Computed values

G0W0@r2SCAN, before the exciton predicts that Mg(ClO4)2 in P21/c has a calculated band gap by G0W0, before the exciton of 10.10 eV.